| crystal | symmetry | method | result |
|---|---|---|---|
| chrome carbide | #63 | DFT (r2SCAN) | single-crystal elastic constant C11 527 GPa; single-crystal elastic constant C12 110 GPa; single-crystal elastic constant C13 119 GPa; single-crystal elastic constant C22 453 GPa; single-crystal elastic constant C23 162 GPa; single-crystal elastic constant C33 377 GPa |
| Ge1 La2 Mg1 N1 | #123 | DFT (r2SCAN) | single-crystal elastic constant C11 162 GPa; single-crystal elastic constant C12 38.7 GPa; single-crystal elastic constant C13 47.7 GPa; single-crystal elastic constant C33 122 GPa; single-crystal elastic constant C44 59.6 GPa; single-crystal elastic constant C66 31.1 GPa |